Hf3VC4 (Pm-3m, #221) | HSE06 | unit cell volume: 92.92 Å³ | number of formula units Z: 1 | volume per atom: 11.61 Å³
LiCoFeO4 (Imma, #74) | r²SCAN+U | unit cell volume (28 atoms): 256.2 Å³
ordered K0.75Rb0.25LiTe (I4mm, #107) | HSE06 | unit cell volume (24 atoms): 735.2 Å³
NbTaMo4 (Cmm2, #35) | HSE06 | unit cell volume: 193.5 Å³ | number of formula units Z: 2
Ti3Co2Ag (P4/mmm, #123) | MACE-MPA-0 (machine-learned potential) | unit cell volume (Z = 1): 87.61 Å³
LiHf2N3 (C2/m, #12) | PET-OMat-S (machine-learned potential) | unit cell volume: 139.3 Å³ | number of atoms in the cell: 12
AgZn2BO4 (I-42m, #121) | r²SCAN+rVV10 | unit cell volume (16 atoms): 164.8 Å³
BeGa2O4 (P21/m, #11) | r2SCAN | unit cell volume (Z = 2): 157.2 Å³
Rb2KYBr6 (P42/m, #84) | r²SCAN+rVV10 | unit cell volume: 675.8 Å³ | number of formula units Z: 2 | volume per atom: 33.79 Å³
GaAlSbAs (R3m) | r2SCAN | unit cell volume (hexagonal axes, 12 atoms): 310.3 Å³ | volume per atom: 25.86 Å³
Ta3In (P4/nmm, #129) | r2SCAN | unit cell volume: 154.6 Å³ | number of atoms in the cell: 8
tetra-auricupride (AuCu) | rMS-RPBEl | unit cell volume: 28.74 Å³ | number of atoms in the cell: 2 | volume per atom: 14.37 Å³
Ta5Hg (C2/m, #12) | r2SCAN | unit cell volume: 445.2 Å³ | number of atoms in the cell: 24
calcite-type AlBO3 | vdW-DF-C09 | unit cell volume (hexagonal axes, 30 atoms): 239.8 Å³ | volume per atom: 7.995 Å³
CaPd2As2 (I4/mmm) | PET-OMat-S (machine-learned potential) | unit cell volume (Z = 2): 194.7 Å³ | volume per atom: 19.47 Å³
TiTaRe2 (Pmmm) | PBE | unit cell volume (Z = 1): 62.97 Å³